First-principles data

[MACE-MPA-0 (machine-learned potential)] SrCu2SiTe4 (I222): cell volume = 469.8 Å³, number of atoms in the cell = 16
[r2SCAN meta-GGA] La8Cu2Al (C2/m): unit cell volume (22 atoms) = 666.6 Å³
[MS-B86bl] orthorhombic titanium monoboride (Cmcm, no. 63): unit-cell volume (8 atoms) = 85.39 Å³
[PBE+D3(BJ)] trigonal HfSSe (P3m1, no. 156): unit cell volume = 68.88 Å³, number of atoms in the cell = 3
[r2SCAN meta-GGA] BaLaScTaO6 (F-43m): unit cell volume (Z = 4) = 545.6 Å³
[r2SCAN meta-GGA] orthorhombic NiScLu₂C₄ (Immm, no. 71): unit cell volume (Z = 2) = 191.5 Å³, volume per atom = 11.97 Å³
[GGA-PBE] rhombohedral Sn₄NiCo₃ (R3, no. 146): unit cell volume (hexagonal axes, Z = 3) = 382.8 Å³
[GGA-PBEsol] orthorhombic CuBiBaTe₃ (Cmcm, no. 63): conventional cell volume (24 atoms) = 735.6 Å³, volume per atom = 30.65 Å³
[r2SCAN meta-GGA] monoclinic YScN₂ (P2/m, no. 10): conventional cell volume (12 atoms) = 157.1 Å³
[PET-OMat-S (machine-learned potential)] AgCuBr2 (R-3m): volume of the conventional unit cell (hexagonal axes) = 264.2 Å³, number of formula units Z = 3
[GGA-PBEsol] rhombohedral TlAsTe₂ (R3m, no. 160): unit-cell volume (hexagonal axes, Z = 3) = 355.7 Å³
[r2SCAN meta-GGA] cubic YK₂O₆Br (Fm-3m, no. 225): volume of the unit cell (40 atoms) = 518.2 Å³
[r2SCAN+rVV10] monoclinic SnSHI (C2/m, no. 12): volume of the unit cell (16 atoms) = 406.2 Å³, volume per atom = 25.39 Å³
[DFT-LDA] tetragonal MgCaSe₂ (P4/mmm, no. 123): conventional cell volume = 89.60 Å³, number of formula units Z = 1
[PET-OMAD-S (machine-learned potential)] tetragonal B₅N₄P (I-4, no. 82): cell volume V = 139.1 Å³, number of formula units Z = 2
[r2SCAN+rVV10] tetragonal Pr₂CaTe₄ (I-42d, no. 122): cell volume V = 881.4 Å³, number of formula units Z = 4